Calculated properties

When electrons as charge carriers in rhombohedral ZnZr(SO$_4$)$_3$ (R3c) is calculated with r2SCAN+SOC (remark: The electrons are so heavy that they may hop rather than move in bands, which the calculation assumes), the Seebeck coefficient at 600 K (doping 1e+18 per cm³) is -753 μV/K, the Seebeck coefficient at 600 K (doping 1e+19 per cm³) is -555 μV/K, the Seebeck coefficient at 600 K (doping 1e+20 per cm³) is -356 μV/K and the Seebeck coefficient at 600 K (doping 1e+21 per cm³) is -153 μV/K. When hole transport in tetragonal ThNBr (P4/nmm) is calculated with r2SCAN+SOC, the Seebeck coefficient at 600 K (doping 1e+18 per cm³) is 773 μV/K, the Seebeck coefficient at 600 K (doping 1e+19 per cm³) is 575 μV/K, the Seebeck coefficient at 600 K (doping 1e+20 per cm³) is 377 μV/K and the Seebeck coefficient at 600 K (doping 1e+21 per cm³) is 183 μV/K. We ran HSE06+SOC on hole transport in tetragonal LaBiOS$_2$ and found that its Seebeck coefficient at 600 K (doping 1e+18 per cm³) is 537 μV/K, its Seebeck coefficient at 600 K (doping 1e+19 per cm³) is 374 μV/K, its Seebeck coefficient at 600 K (doping 1e+20 per cm³) is 175 μV/K and its Seebeck coefficient at 600 K (doping 1e+21 per cm³) is 50 μV/K. When electrons as charge carriers in tetragonal PtAlTaO$_6$ (P4$_2$nm) is calculated with HSE06+SOC, the Seebeck coefficient at 600 K (doping 1e+18 per cm³) is -546 μV/K, the Seebeck coefficient at 600 K (doping 1e+19 per cm³) is -351 μV/K, the Seebeck coefficient at 600 K (doping 1e+20 per cm³) is -186 μV/K and the Seebeck coefficient at 600 K (doping 1e+21 per cm³) is -123 μV/K.